Computed values

compound  space group  case  theory  remark  result
α-SnO  -  -  r2SCAN+rVV10  -  linear thermal expansion coefficient along the c axis at 300 K 28.0 ×10⁻⁶ K⁻¹
Sr3GeO5  P4/ncc, no. 130  Ge_i defect, optimal growth conditions for forming the defect  r2SCAN with HSE06 band edges  further charges may be stable  formation energy E_f of the defect with charge +4 for a Fermi level at the top of the valence band -3.63 eV; formation energy E_f of the defect with charge +1 for a Fermi level at the top of the valence band 1.96 eV; formation energy E_f of the defect with charge 0 for a Fermi level at the top of the valence band 4.64 eV; formation energy E_f of the defect with charge -1 for a Fermi level at the top of the valence band 8.57 eV
GdRh2B2C  I4/mmm  C 1s core level, reference: graphite, in space group 194  DFT (r2SCAN)  -  binding energy relative to the Fermi level 281.49 eV; core-level binding energy shift -2.91 eV; ΔBE (initial-state contribution) -1.56 eV; core-level shift due to final-state effects -1.34 eV
RbFeIrAs2  I-4m2  -  DFT (r2SCAN)  -  D(EF) 0.12 per eV per atom
Rb2KPuO5  Immm, no. 71  -  r2SCAN+U  -  abs(CQ) for K 4.38 MHz; highest-frequency K NQR line 2.19 MHz
ScNbP2  R3m, no. 160  -  hybrid DFT (HSE06)  -  cell volume per atom 17.0 Å3/atom
Ag2PtMoTe6  P-6, no. 174  -  r2SCAN+rVV10  -  heat of formation -0.18 eV atom⁻¹
Sr6N2Te3  R-3c  -  r2SCAN+rVV10  -  calculated minimum direct band gap 2.07 eV; calculated Eg (with SOC) 2.05 eV
ScNi5 contact on Si(100)  -  -  DFT (r2SCAN)  -  interfacial energy -1.11 J m-2
Rh2Ta9S6  P-62m, no. 189  -  DFT (r2SCAN)  -  electric field gradient (EFG) Vzz at rhodium nuclei 14.1 ×10²¹ V/m²; asymmetry parameter of the electric field gradient at Rh 0.00
CaMg2Al9  R-3m  -  DFT (r2SCAN)  -  D(EF) 0.42 per eV per atom
double perovskite Sr2ScSbO6  P21/c, no. 14  p-type carriers  HSE06+SOC  -  peak τ-scaled power factor σS²/τ at 300 K 29 ×10¹⁰ W/(m K² s); peak τ-scaled power factor σS²/τ at 600 K 46 ×10¹⁰ W/(m K² s); peak τ-scaled power factor σS²/τ at 900 K 51 ×10¹⁰ W/(m K² s)
K2LiGaF6  Fm-3m, no. 225  F_i defect, optimal growth conditions for forming the defect  r2SCAN with HSE06 band edges  -  formation energy E_f of the defect with charge 0 for a Fermi level at the top of the valence band 2.53 eV; formation energy E_f of the defect with charge -1 for a Fermi level at the top of the valence band 6.10 eV
MgBe2Te3  Cc, no. 9  Be_i defect  r2SCAN+rVV10 with HSE06 band edges  further charges may be stable  charge-state transition level (0/2+) referenced to the VBM 1.73 eV; charge-state transition level (0/2+) under the CBM 1.03 eV; charge-state transition level (2-/0) referenced to the VBM 2.17 eV; charge-state transition level (2-/0) under the CBM 0.59 eV
V6NiSb  Pm-3, no. 200  -  DFT (r2SCAN)  -  heat of formation -0.12 eV atom⁻¹
ScMgHfAg  P4mm, no. 99  -  DFT (r2SCAN)  -  imaginary dielectric function ε2 (interband only) at 0.5 eV 43; imaginary dielectric function ε2 (interband only) at 0.75 eV 33; imaginary dielectric function ε2 (interband only) at 1 eV 40; imaginary dielectric function ε2 (interband only) at 1.25 eV 36; imaginary dielectric function ε2 (interband only) at 1.5 eV 34; imaginary dielectric function ε2 (interband only) at 2 eV 19
Nb2AlGa  Fdd2  -  MACE-MPA-0 (machine-learned potential)  -  cell volume per atom 16.6 Å3/atom
ordered BeGeAs0.5P1.5  C2, no. 5  -  DFT (r2SCAN)  -  Be root mean square displacement (1D RMSD) at 298 K 0.087 Å; Ge root mean square displacement (1D RMSD) at 298 K 0.074 Å; As root mean square displacement (1D RMSD) at 298 K 0.074 Å; P root mean square displacement (1D RMSD) at 298 K 0.075 Å
Sc6AuP2Se3  C2/m  -  DFT (r2SCAN)  -  heat of formation -1.63 eV atom⁻¹
ScZrTi2P2  I4mm, no. 107  -  optB88-vdW  -  cell volume per atom 16.5 Å3/atom
Mg4AuIn  Pmmm, no. 47  -  DFT (r2SCAN)  -  optical dielectric constant (real part, 633 nm) -5.5; imaginary part of the relative permittivity at 633 nm 26
C15H18F2O4  P21, no. 4  -  r2SCAN+rVV10  -  n-type DOS effective mass 11 m₀; Nc at 300 K 9.2e+20 cm^-3; E_CB2 − E_CB1 0.00 eV; hole effective mass 8.0 m₀; m*_DOS,h 5.7 m₀; valence-band effective DOS at 300 K 3.4e+20 cm^-3
trigonal MgO2H2(0001) on a cubic GaN(111)A substrate  -  -  r2SCAN+rVV10 with HSE06 band edges  -  band offset VBM(MgO2H2) − VBM(GaN) -2.80 eV; band offset CBM(MgO2H2) − CBM(GaN) 0.743 eV
Fr3AmF8  I4/mmm, no. 139  -  DFT (r2SCAN)  -  distance to the convex hull 0.0 meV/atom; density ρ 6.39 g cm⁻³; ΔEf with SOC -3.116 eV atom⁻¹